{"compound": "Ni4AuGa intermetallic", "space_group": "C2/m, no. 12", "method": "r2SCAN", "principal EFG component Vzz at the Ga site [×10²¹ V/m²]": 2.93, "quadrupole asymmetry parameter for gallium": 0.84, "magnitude of CQ(Ga) [MHz]": 12.1, "Ga NQR frequency ν_NQR (highest line) [MHz]": 6.74}
{"compound": "SrYRu2Si2", "space_group": "P4mm", "method": "r2SCAN", "principal EFG component Vzz at the Ru site [×10²¹ V/m²]": 8.34, "quadrupole asymmetry parameter for ruthenium": 0.20, "magnitude of CQ(Ru) [MHz]": 92.8, "Ru NQR frequency ν_NQR (highest line) [MHz]": 27.6}
{"compound": "cadmium indium plutonium chloride CdInPuCl6", "space_group": "P-31c, no. 163", "method": "r2SCAN+U", "principal EFG component Vzz at the Cl site [×10²¹ V/m²]": -6.08, "quadrupole asymmetry parameter for chlorine": 0.56, "magnitude of CQ(Cl) [MHz]": 12.0, "Cl NQR frequency ν_NQR (highest line) [MHz]": 6.31}
{"compound": "strontium magnesium ruthenium oxide Sr3MgRu2O9", "space_group": "P-3m1, no. 164", "method": "r2SCAN", "principal EFG component Vzz at the Mg site [×10²¹ V/m²]": 0.00, "principal EFG component Vzz at the Ru site [×10²¹ V/m²]": -0.54, "quadrupole asymmetry parameter for ruthenium": 0.00, "magnitude of CQ(Ru) [MHz]": 5.95, "Ru NQR frequency ν_NQR (highest line) [MHz]": 1.79}